Li2CdGeO4 (I-42m)
functional: DFT (r2SCAN)
unit cell volume (Z = 2): 182.1 Å³

cubic ScSn₂TaO₆ (Fm3̄m)
functional: BEEF-vdW
unit cell volume (40 atoms): 550.1 Å³

ThCr2Si2-type SrCo₂Si₂
functional: DFT (r2SCAN)
unit cell volume (Z = 2): 165.5 Å³

tetragonal silicon ditelluride (I4̄2d)
functional: PET-OMat-S (machine-learned potential)
unit cell volume: 429.9 Å³
number of formula units Z: 4

LaAuPdGe2 (I-4m2)
functional: DFT (PBEsol)
unit cell volume (Z = 2): 196.1 Å³

monoclinic CuInSi₄As₄ (P2/c)
functional: hybrid DFT (HSE06)
unit cell volume: 440.2 Å³
number of formula units Z: 2

rhombohedral B₂Al₂P₃Sb (R3m)
functional: hybrid DFT (HSE06)
unit cell volume (hexagonal axes): 412.0 Å³
number of formula units Z: 3

hexagonal ordered W₀.₅Mo₀.₅Se₂ (P6̄m2)
functional: DFT (LDA)
unit cell volume (6 atoms): 116.3 Å³
volume per atom: 19.39 Å³

tetragonal SrFeAgP (P4/nmm)
functional: DFT (r2SCAN)
unit cell volume: 167.0 Å³
number of atoms in the cell: 8

cubic Cs₂MgCdF₆ (Fm3̄m)
functional: DFT (r2SCAN)
unit cell volume: 643.6 Å³
number of formula units Z: 4

orthorhombic AuAlSe₂ (Pmn2₁)
functional: PET-MAD-S 1.6+D3(BJ) (machine-learned potential)
remark: doubtful: it relaxed to a cell whose proportions differ from the given one's by over 8%
unit cell volume: 191.8 Å³
number of formula units Z: 2
volume per atom: 23.98 Å³

rhombohedral Pb₃GeSe₄ (R3̄m)
functional: r2SCAN+rVV10
unit cell volume (hexagonal axes, 48 atoms): 1437 Å³

hexagonal TaGe (P6̄m2)
functional: hybrid DFT (HSE06)
unit cell volume: 33.44 Å³
number of formula units Z: 1

rhombohedral Zn₂GaIn₃O₈ (R3̄m)
functional: r2SCAN+D4
unit cell volume (hexagonal axes): 507.6 Å³
number of formula units Z: 3

CaZrCo2 (P4/mmm)
functional: MACE-MPA-0 (machine-learned potential)
unit cell volume (Z = 1): 72.11 Å³
volume per atom: 18.03 Å³

tetragonal ordered SrZr₀.₅Hf₀.₅O₃ (I4/m)
functional: DFT (PBEsol)
unit cell volume (20 atoms): 271.8 Å³

rhombohedral Y₆TeO₁₂ (R3̄)
functional: DFT (r2SCAN)
unit cell volume (hexagonal axes, Z = 3): 774.1 Å³

monoclinic HgTlInSnI₄ (Cm)
functional: hybrid DFT (HSE06)
unit cell volume (16 atoms): 655.1 Å³

hexagonal AuNiSn (P6̄2m)
functional: MACE-MPA-0 (machine-learned potential)
unit cell volume: 155.0 Å³
number of atoms in the cell: 9

tetragonal YPdAg₂ (I4/mmm)
functional: DFT (r2SCAN)
unit cell volume: 150.8 Å³
number of formula units Z: 2

L12 LaPb₃ (Pm3̄m)
functional: DFT (r2SCAN)
unit cell volume: 121.1 Å³
number of formula units Z: 1
volume per atom: 30.28 Å³

trigonal TiW₃Fe₈ (P3m1)
functional: EAM (force field)
unit cell volume (Z = 1): 154.8 Å³

SbAs3O4F4 (P1)
functional: r2SCAN+D3(BJ)
unit cell volume: 199.1 Å³
number of atoms in the cell: 12
volume per atom: 16.59 Å³

monoclinic TlBiP₂Se₆ (P2₁/c)
functional: r2SCAN+rVV10
unit cell volume: 2134 Å³
number of atoms in the cell: 80

triclinic C₁₁H₁₃ClN₂O (P1̄)
functional: HSE06+D3
unit cell volume (Z = 2): 537.1 Å³

tetragonal Fe₃AlGe₂ (P4/mmm)
functional: DFT (r2SCAN)
unit cell volume: 69.00 Å³
number of formula units Z: 1

tetragonal La₅Mg₄Zn₄ (I4/m)
functional: DFT (r2SCAN)
unit cell volume (26 atoms): 685.6 Å³

L12 Fe₃Pd
functional: DFT (PBE)
unit cell volume (4 atoms): 51.79 Å³

hexagonal ScV₂B₆ (P6/mmm)
functional: DFT (PBEsol)
unit cell volume: 148.9 Å³
number of atoms in the cell: 18

Sr2HfSnO6 (I4/m)
functional: DFT (PBEsol)
unit cell volume: 267.7 Å³
number of formula units Z: 2

hexagonal RbHgNO₃Cl₂ (P6₃/mmc)
functional: DFT (r2SCAN)
unit cell volume (16 atoms): 328.9 Å³

tetragonal PdZn₂ (P4/mmm)
functional: PET-MAD-S 1.6 (machine-learned potential)
unit cell volume (3 atoms): 51.42 Å³
volume per atom: 17.14 Å³